DFT results

Compound & Symmetry & Case & Method & Result & experimental value \\
\hline
CsLi2RhCl6 & R-3 & at 6 GPa & SevenNet-0 (machine-learned potential) & lowest optical phonon at the zone centre (negative if imaginary) 50.08 cm⁻¹ & - \\
BaO2 (barium peroxide) & Cmcm & uniaxial strain ε = -1.2% along [010] & PBEsol & lowest optical phonon at the zone centre (negative if imaginary) 92.03 cm⁻¹; mean electronic relative permittivity 3.192; long-wavelength refractive index (mean over directions) 1.787 & unstrained BaO2 (I4/mmm): refractive index = 1.85 (at 589 nm, greatest principal value) \\
intermetallic Mg3Pd4Al2 & P-3m1 & - & PET-MAD-S 1.6 (machine-learned potential) & lowest optical phonon at the zone centre (negative if imaginary) 78.73 cm⁻¹ & - \\
intermetallic TaPt & Cmcm & +3% (010) biaxial strain, out-of-plane dimension fixed & PET-OMAD-S (machine-learned potential) & lowest optical phonon at the zone centre (negative if imaginary) 70.97 cm⁻¹ & - \\
Ge2 Hf1 O8 Zr1 & Cm & using the HfTiGe2O8 cell parameters & SevenNet-0+D3(BJ) (machine-learned potential) & lowest optical phonon at the zone centre (negative if imaginary) 73.30 cm⁻¹ & - \\
intermetallic AgZnBi & C2/m & - & PBEsol & lowest optical phonon at the zone centre (negative if imaginary) 45.79 cm⁻¹ & - \\
CdMg3Se2STe & Cm & - & PET-OMAD-S (machine-learned potential) & lowest optical phonon at the zone centre (negative if imaginary) 46.59 cm⁻¹ & - \\
barium strontium copper arsenide BaSrCuAs2 & Cmc2_1 & under +3% shear between [001] and [010] & PBEsol & lowest optical phonon at the zone centre (negative if imaginary) 52.57 cm⁻¹ & - \\